Computed values

| Formula | Symmetry | System | Functional | Remark | Result |
|---|---|---|---|---|---|
| Ir(100) [Fm-3m] on a CoSi₂(111) [Fm-3m] substrate | - | - | r2SCAN+rVV10 | - | work of separation 4.89 J/m^2; shortest interatomic distance across the interface 2.27 angstrom; contact potential difference Φ(Ir) − Φ(CoSi₂) 0.49 eV |
| C40 NbGe₂ | - | spin-orbit: if heavy | r²SCAN | - | ρph(300 K) along the best-conducting direction (r2SCAN, SOC-corrected where applicable) 46.87 uOhm cm; ratio of worst-direction to best-direction resistivity in r2SCAN, after any SOC correction 1.37; Ziman resistivity ρe-ph at T = 77 K (r²SCAN plus SOC correction, if any) 7.36 uOhm cm; r2SCAN phonon-limited temperature coefficient of resistivity α at room temperature with any correction for spin-orbit coupling 0.372 % per K; r2SCAN Drude scattering time τ of electrons at room temperature, including any SOC correction 7.2 fs; plasma frequency ωp (r²SCAN, with any spin-orbit correction) 3.45 eV |
| YHfIr | #62 | - | r²SCAN | - | nearest-neighbour bond length d(Hf–Ir) 2.61 angstrom; nearest-neighbour bond length d(Y–Ir) 2.87 angstrom |
| low quartz (SiO₂) | - | defect pair of a C-for-O substitution and an As-for-Si substitution (CO–AsSi) | r²SCAN | As_Si–C_O(-3) has rearranged away from the named sites; the host may rearrange around As_Si–C_O(-3); As_Si–C_O(-3) may not be converged; As_Si–C_O can rearrange into a lower defect | metastable (−2/−3) defect level above the top of the valence band 5.58 eV |
| Y₂BiO | #129 | - | r²SCAN | - | magnetic moment 0.0 μ_B/atom |
| Au(AsF₆)₂ | #2 | - | r2SCAN+rVV10 | - | elastic tensor component C24 3.3 GPa; elastic tensor component C25 -1.2 GPa; elastic tensor component C26 1.5 GPa; elastic tensor component C34 5.1 GPa; elastic tensor component C35 -2.7 GPa; elastic tensor component C36 -4.0 GPa |
| CuAl₂(101) [I4/mcm] on a Ca₃BiN(100) [Pm-3m] substrate | - | - | r2SCAN+rVV10 | this method failed a lab check: work of separation | work of separation 1.58 J/m^2 |
| Ba₃TiS₅ | #140 | S interstitial (Sᵢ) | r2SCAN+rVV10 with HSE06 band edges | - | number of unpaired electrons in the +2 charge state 0.00; number of unpaired electrons in the +1 charge state 1; number of unpaired electrons in the 0 charge state 0.00; number of unpaired electrons in the -2 charge state 0.00 |
| TaPt | #51 | - | PBEsol | - | modulus of elasticity in shear 119 GPa; Young's modulus (Y) 312 GPa |
| Rb₃La₃PuO₈ | #166 | - | r2SCAN+U | - | absolute value of the nuclear quadrupole coupling constant of lanthanum 118 MHz; highest-frequency La NQR line 25.2 MHz |
| ScCuZn₂ | #225 | - | r²SCAN | - | unscreened intraband plasma energy 4.86 eV; energy of the lowest plasmon mode 13.67 eV; negative of the ratio of the real to the imaginary part of the permittivity at 633 nm 0.37; percentage of solar radiation absorbed by an opaque slab 45 %; visible light transmission (VLT) through a 10 nm film 40 %; average interband contribution to Im(ε) in the 800–2500 nm range 21 |
| NaMnP₂O₇ | #4 | - | r2SCAN+U | - | valence-band effective DOS at room temperature 1.9e+20 cm⁻³; VB1–VB2 splitting in the spin channel of the VBM 0.25 eV; energy distance to the opposite-spin VBM 0.79 eV |
| C10H8N4O6V | P21 | - | HSE06 | - | max abs(m) in V atomic spheres 0.68 μ_B; max abs(m) in O atomic spheres 0.11 μ_B |
| La₂Ni₄Sn₃Sb | #115 | - | r²SCAN | - | mean Bader atomic volume of lanthanum 22.4 Å^3; mean Bader atomic volume of nickel 16.4 Å^3; mean Bader atomic volume of tin 23.0 Å^3; mean Bader atomic volume of antimony 24.0 Å^3 |
| NH₄V(NH₃)O(PO₄) | #4 | (10-1) surface plane, HO termination above N | r2SCAN+U+rVV10 | - | local magnetic moment of the topmost V atoms 0.71 μ_B |
| Ag₂ZnSnS₃Te | #1 | Se-for-S substitution (SeS) (site 2 of 2), 1/15 substitution | r2SCAN+rVV10 | - | substitution energy E_sub 0.2 eV |